Simulation summary

GAM gives tetragonal Co₆MoTi in P4/mmm (P4/mmm chemical order, 67% hetero-pairs) (remark: doubtful: it includes the strain energy of another functional's geometry) an energy difference ΔE with respect to the Fm3̄m ordered configuration of -4.918 meV per atom.